Calculated properties

BeUN2 (space group I-42d) by PBE => crystal density 10.48 g/cc, energy relative to the most stable decomposition products 422 meV atom⁻¹, E_coh 5.94 eV atom⁻¹, electronic density of states at the Fermi level N(E_F) 0.72 per eV per atom
monoclinic H2MgNiO4 (space group P2_1/c, No. 14) by r²SCAN+rVV10 => shear modulus 107 GPa, E 265 GPa
tetragonal Cs2KO6Os (space group P4mm, No. 99) by r2SCAN => largest local moment 0.91 μ_B, volume magnetization μ_0M 0.06 T
α-ThSi2-type LaSi2, on the lattice of SrSi2 by PBE => calculated energy band gap 0.00 eV [observed: unstrained LaSi2 (tetragonal, I41/amd): band gap 0 eV (a metal, no gap)]
fergusonite CeNbO4 by r2SCAN => shear modulus 47 GPa, E 125 GPa
tetragonal BInP2 (space group P-4m2, No. 115) by LDA => lowest Γ-point phonon frequency excluding acoustic modes (imaginary reported as negative) 118.6 cm-1
cubic AgCuIn (space group F-43m, No. 216) by PBEsol (remark: without LO-TO splitting) => top zone-centre optical mode 186 cm-1
tetragonal Br4K2Pd (space group P4/mmm, No. 123) by PBEsol => lowest Γ-point phonon frequency excluding acoustic modes (imaginary reported as negative) 47.66 cm-1
rhombohedral MoNaNbO6 (space group R3, No. 146) by r2SCAN => calculated energy band gap 2.48 eV
tetragonal AsPuSe (space group P4/nmm, No. 129) by r2SCAN => mean atomic volume 23.1 Å³/atom
hexagonal CuZn (space group P6_3/mmc, No. 194) by PET-MAD-S 1.6 (machine-learned potential) => K_0 115 GPa [observed: CuZn (phase not stated): bulk modulus 116.2 GPa (293 K, cubic, from single-crystal elastic constants)]
rhombohedral AlBP2 (space group R3m, No. 160) by PBEsol => K_0 108 GPa
monoclinic Ba5Bi2I4O6 (space group C2/m, No. 12) by HSE06 => calculated minimum vertical gap between the valence and conduction bands 3.86 eV
LaYFe4 (space group F-43m), double counting: fixed, kelvin: 600 by PBEsol+DMFT at 600 K with a fixed double counting, paramagnetic => paramagnetic DMFT band gap 0.0 eV, ratio of the DMFT effective mass to the band mass 3.2, Sommerfeld parameter γ per f.u. in dynamical mean-field theory (DMFT) 120.4 mJ/(mol K²), DMFT long-time local moment along one axis in the paramagnetic state, maximum over sites 1.6 μ_B, largest unscreened (instantaneous) local moment along one axis within DMFT 2.29 μ_B
rhombohedral NbNiSe6Ti (space group R3m, No. 160) by r²SCAN+rVV10 => crystal density 5.86 g/cc, energy relative to the most stable decomposition products 37 meV atom⁻¹, E_coh 4.50 eV atom⁻¹, electronic density of states at the Fermi level N(E_F) 0.38 per eV per atom
CsTaSe3 (space group Cmc21) by r²SCAN+rVV10 => K_0 22 GPa
beta-GaSe (space group P63/mmc), sheet, 3 layers by PBE+D3(BJ) => cleavage energy E_cl 0.31 J m-2
orthorhombic B2O3 (space group Cmcm, No. 63) by r²SCAN+rVV10 => shear modulus 47 GPa, E 112 GPa [observed: B2O3 (amorphous): shear modulus 6.4 GPa (solid-like (unrelaxed) modulus of the glass); B2O3 (amorphous, glass): Young's modulus 17.4 GPa (ultrasonic)]
hexagonal BiCuPb3SnTe6 (space group P6_3, No. 173) by PBEsol => net magnetization 0.00 μB/atom
tetragonal Mg2O4Ti by PBE0 => net magnetization 0.00 μB/atom
cubic Co2Hg3Tl (space group Fd-3m, No. 227) by PBE => mean atomic volume 19.6 Å³/atom
TiH (space group Pnma) by PBEsol => mean atomic volume 9.4 Å³/atom
body-centered tetragonal OZn (110) surface, 13.7 Å film by r²SCAN+D3(BJ) => calculated minimum direct band gap 1.434 eV [observed: bulk OZn (P63mc): band gap 3.2 eV (300 K)]
trigonal Br2Ca6ClP3 (space group P31m, No. 157) by PBE+D3(BJ) => electron effective mass m* 0.76 m0